Calculated properties

[r2SCAN+U] SrCeInBr6 (space group P-31c, No. 163): nearest-neighbour Ce–Br distance = 2.93 Å, nearest-neighbour Sr–Br distance = 3.05 Å, nearest-neighbour In–Br distance = 3.32 Å
[DFT-r2SCAN] Zr4CuGe (space group I422, No. 97): mean atoms-in-molecules (AIM) charge on Zr = 0.75 e, mean atoms-in-molecules (AIM) charge on Cu = -1.28 e, mean atoms-in-molecules (AIM) charge on Ge = -1.72 e
[DFT-r2SCAN] Sr5Ta4O15 (space group P-3m1): K0 = 137 GPa
[r2SCAN+SOC] Sc4IrAg2Zn (space group R-3m, No. 166), under 12 GPa pressure: density of states N(E) averaged over approximately EF ± 0.2 eV = 0.609 states/eV per atom